Calculated properties

When Nb4SiCN2 [I4/mmm] is calculated with PET-MAD-S 1.6 (machine-learned potential), the cell volume V is 200.6 Å³, the number of atoms in the cell is 16 and the volume per atom is 12.54 Å³.